Calculated properties

LiSc2O3 (space group C2/m, monoclinic) | r2SCAN | net magnetic moment μ 0.00 μ_B/atom
Sr2NCl (space group R-3m, rhombohedral) | PBEsol | polycrystalline shear modulus in the Voigt-Reuss-Hill approximation 32.10 GPa | Young's modulus E in the Hill approximation 80.22 GPa | c11 102.6 GPa | c12 31.68 GPa | c13 29.87 GPa
PdZr2S4 (space group P-3m1, trigonal) | r2SCAN+rVV10 | formation energy per atom -1.52 eV per atom
LiScSi2O6 (space group C2/c) | r2SCAN | calculated Eg^dir 5.76 eV